Crystal; Symmetry; Method; Remark; Result
cubic cadmium peroxide; Pa-3; r2SCAN + SOC; -; σ/τ at zero doping and T = 900 K 0.00017 ×10¹⁸ per Ω m s
CuHgInTe3; Cm; r2SCAN + SOC; The undoped crystal's own electrons and holes change the coefficient by 10 μV/K or more up to 10¹⁹ per cm³ at 300 K, up to 10¹⁹ at 600 K and up to 10²⁰ at 900 K, and the second set's often at heavier doping and lower temperature too. Those values, of which some even have their sign reversed, hang on the gap, and on giving electrons and holes the same relaxation time. r2SCAN usually makes a gap too narrow. HSE06 gives these bands a gap of 0.34 eV; "σ/τ at zero doping and T = 300 K 0.38 ×10¹⁸ per Ω m s; σ/τ at zero doping and T = 600 K 1.1 ×10¹⁸ per Ω m s; σ/τ at zero doping and T = 900 K 2.2 ×10¹⁸ per Ω m s"